Simulation summary

Crystal; Space group; Theory; Remark; Result
manganese iron tin carbide (MnFe2SnC); C2/m; r2SCAN meta-GGA; -; "shear modulus G 77.2 GPa; E 193 GPa; Poisson's ratio 0.25; mass density 7.82 g/cm3; bulk modulus of elasticity 129 GPa; universal anisotropy index A^U 0.21"
Y2MnO2Se2; C2/m; r2SCAN meta-GGA; -; average electron effective mass 1.30 m0
rhombohedral Ti5Al2C3(0001)/orthorhombic ScAlN2(010) [wurtzite (10-10)] interface; -; r2SCAN+rVV10; this method failed a lab check: work of separation; separation work 2.32 J/m2
chalcopyrite silver gallium telluride; -; the Wannier-Mott model (on r2SCAN's masses and permittivity); by the Wannier-Mott model; calculated electron–hole binding energy counted in the optical gap E_opt 0.01 eV
Ba2AcPuO6; P21/c; r2SCAN+U; -; magnetization M 0.0 Bohr magnetons per atom
scandium ruthenium germanide (Sc5Ru4Ge); P4/mmm; r2SCAN meta-GGA; -; "real part ε1 of the complex permittivity for 633 nm light 2.2; imaginary part of the relative permittivity at 633 nm 14"
ErFe6Ga6; Immm; r2SCAN meta-GGA; -; "M_tot (excl. 4f) 13.05 μB per formula unit; magnetization μ₀M without 4f moments 0.83 T; spin polarization P at EF (%, excl. 4f moments) 50"
barium lanthanum manganese sulfide (BaLaMnS4); Cmcm; r2SCAN meta-GGA; -; "electric field gradient Vzz at Ba -2.31 ×10²¹ V/m²; EFG asymmetry parameter η at the Ba site 0.06; size of the Ba NMR quadrupolar coupling CQ 13.2 MHz; highest pure quadrupole resonance frequency of barium 6.61 MHz; electric field gradient Vzz at La -9.15 ×10²¹ V/m²; EFG asymmetry parameter η at the La site 0.18"